crystal & space group & method & result \\
\hline
BaCaSn & Pnma & HSE06 & computed electronic band gap 0.61 eV \\
SrMg4Si2 & P42/mnm & r2SCAN & orbital-resolved DOS at E$_{F}$ for Sr 4d (eV⁻¹ per Sr atom) 0.56; orbital-resolved DOS at E$_{F}$ for Si 3p (eV⁻¹ per Si atom) 0.26 \\
B2CTe & I-42d & PET-OMat-S (machine-learned potential) & average volume per atom 11.6 Å³/atom \\
SrCaIr$_{2}$ & Amm2 & r2SCAN & real permittivity ε′ at 633 nm 7.2; imaginary dielectric function ε$_{2}$(633 nm) 11 \\
Sr$_{5}$Ge$_{2}$P$_{6}$ & Pbam & r²SCAN+rVV10 shifted to the HSE06 gap & computed energy difference ΔE (absorption onset minus band gap) 0.40 eV; photon energy hν at the 10 per micron onset of direct absorption 2.39 eV; direct optical absorption coefficient α at λ = 589 nm 8.3 per μm; maximum theoretical PV efficiency for a 0.5-micrometer-thick absorber (direct absorption only) 16.9 % \\
HfRuIn$_{5}$ & P4/mmm & r2SCAN & heat of formation -0.16 eV per atom \\
BiGaAl2O6 & C2/c & r2SCAN & valence-band hole effective mass at an angle of 4° to a 2.6 m_0; effective mass of holes in the b direction 4.4 m_0; effective mass of holes at 4° to the ab-plane normal 6.3 m_0 \\
Ba2Fe2P2N & C2/m & r²SCAN shifted to the HSE06 gap & computed energy difference ΔE (absorption onset minus band gap) 0.17 eV; photon energy hν at the 10 per micron onset of direct absorption 1.65 eV; direct optical absorption coefficient α at λ = 589 nm 33 per μm; maximum theoretical PV efficiency for a 0.5-micrometer-thick absorber (direct absorption only) 27.8 % \\